Calculated properties

PBE0 run on Ca3Zr2O7 (Cmcm) finished: unit-cell volume (48 atoms) = 652.8 Å³
N12 run on ScCo2Al5 (I4/mmm) finished: unit-cell volume (Z = 2) = 230.8 Å³
r²SCAN+rVV10 run on WOCl4 (I4) finished: unit-cell volume = 277.1 Å³, number of formula units Z = 2, volume per atom = 23.09 Å³
DFT-HSE06 run on MgCd2Zn2O5 (Cm) finished: unit-cell volume (20 atoms) = 271.7 Å³
DFT-PBE run on MgZnGe2O6 (R3) finished: unit-cell volume (hexagonal axes) = 306.4 Å³, number of formula units Z = 3, volume per atom = 10.21 Å³
DFT-PBEsol run on CuNi5Sb2 (I4/mmm) finished: unit-cell volume (Z = 2) = 203.3 Å³
DFT-r2SCAN run on AgCuZnSnTe4 (I-4) finished: unit-cell volume (Z = 2) = 485.6 Å³, volume per atom = 30.35 Å³
PET-OMat-S (machine-learned potential) run on Al4Ru5 (I4/mmm) finished: unit-cell volume = 263.4 Å³, number of formula units Z = 2
DFT-r2SCAN run on Y4Co2Cu3 (P2/m) finished: unit-cell volume (9 atoms) = 176.2 Å³
PBE+D3 run on chalcopyrite CuInSe2 (I-42d) finished: unit-cell volume = 390.4 Å³, number of atoms in the cell = 16
PET-OMat-S (machine-learned potential) run on La3Pb (Pm-3m) finished: unit-cell volume = 131.2 Å³, number of formula units Z = 1
vdW-DF-cx run on 2H-CuInO2 finished: unit-cell volume = 112.2 Å³, number of formula units Z = 2
r²SCAN+rVV10 run on Cs2TlGe2I7 (C2/m) finished: unit-cell volume (24 atoms) = 1029 Å³, volume per atom = 42.88 Å³
DFT-PBEsol run on ScAlIn2N4 (P2/m) finished: unit-cell volume = 89.68 Å³, number of atoms in the cell = 8
r²SCAN+rVV10 run on GaGeSb (P-3m1) finished: unit-cell volume = 159.8 Å³, number of atoms in the cell = 6
DFT-PBEsol run on PtIrSi (F-43m) finished: unit-cell volume (12 atoms) = 199.9 Å³
DFT-r2SCAN run on IrCuPt4 (I422) finished: unit-cell volume = 182.9 Å³, number of atoms in the cell = 12
DFT-PBEsol run on BaSrOsRhO6 (R3) finished: unit-cell volume (hexagonal axes, Z = 3) = 376.5 Å³
DFT-r2SCAN run on Li4Be2GeSi (P-6m2) finished: unit-cell volume (8 atoms) = 113.1 Å³, volume per atom = 14.14 Å³
DFT-PBEsol run on TaAg2 (P6/mmm) finished: unit-cell volume = 49.91 Å³, number of atoms in the cell = 3, volume per atom = 16.64 Å³
DFT (LDA) run on B11 TiAu finished: unit-cell volume = 63.92 Å³, number of atoms in the cell = 4
PBE+U run on CoBr2 (P-3m1) finished: unit-cell volume (3 atoms) = 89.34 Å³
AM05 run on TaCl3 (C2/m) (remark: it relaxed far from the starting structure) finished: unit-cell volume (16 atoms) = 580.2 Å³
DFT-PBEsol run on ordered Ba0.75Sr0.25 (Cmmm) finished: unit-cell volume (8 atoms) = 451.5 Å³, volume per atom = 56.44 Å³